At the HSEsol level, Fe2Pd3Zn (P4/mmm) (remark: another spin order may be lower) shows a total magnetic moment of 7.36 μB/formula unit. At the r2SCAN level, Ni2Co3O8 (C2/m) shows a total magnetic moment of 0.00 μB/formula unit. According to r2SCAN, Hf4N3 (R3m) has a total magnetic moment of 0.68 μB/formula unit. According to r2SCAN+U, V4Bi6SrO20 (No. 2) has a total magnetic moment of 0.00 μB/formula unit. At the WC level, CoTa (No. 129) (remark: another spin order may be lower) shows a total magnetic moment of 0.79 μB/formula unit. According to PBEsol, HfSc3N4 (No. 65) has a total magnetic moment of 0.00 μB/formula unit. At the PBEsol level, SnZnCu2O4 (No. 164) (remark: doubtful; another spin order may be lower) shows a total magnetic moment of 0.57 μB/formula unit. According to r2SCAN+U, manganese pyroantimonate (Mn2Sb2O7) (No. 144) (remark: the magnetic order is undecided) has a total magnetic moment of 0.00 μB/formula unit. According to r2SCAN, OsThBN (No. 129) has a total magnetic moment of 0.00 μB/formula unit. According to r2SCAN+rVV10, BiRa2I (No. 38) has a total magnetic moment of 0.00 μB/formula unit. According to r2SCAN, Ti2GeO2 (P1) (remark: the magnetic order is undecided) has a total magnetic moment of 0.07 μB/formula unit. At the LDA level, Ni8Co (No. 139) shows a total magnetic moment of 6.52 μB/formula unit. According to r2SCAN+rVV10, AuNbSe4 (P2/m) has a total magnetic moment of 0.00 μB/formula unit. At the r2SCAN+rVV10 level, Bi7Y8Te9 (No. 35) shows a total magnetic moment of 0.00 μB/formula unit. According to r2SCANh, CuLaTeS (No. 14) has a total magnetic moment of 0.00 μB/formula unit. According to r2SCAN, PtCa2N2 (No. 71) has a total magnetic moment of 0.00 μB/formula unit.